{"compound": "orthorhombic Ca2Ga2O5", "space_group": "Ima2, orthorhombic", "method": "r2SCAN", "unit cell volume [Å³]": 434.5, "number of formula units Z": 4}
{"compound": "monoclinic Pa2Se5", "space_group": "C2/c, monoclinic", "method": "r2SCAN+rVV10", "unit cell volume (Z = 4) [Å³]": 696.6, "volume per atom [Å³]": 24.88}
{"compound": "monoclinic Ta3GeSi5", "space_group": "C2, monoclinic", "method": "r2SCAN", "unit cell volume (18 atoms) [Å³]": 264.1, "volume per atom [Å³]": 14.67}
{"compound": "orthorhombic Cs2CrO3", "space_group": "Cmce, orthorhombic", "method": "r2SCAN+U", "unit cell volume [Å³]": 1044, "number of formula units Z": 8}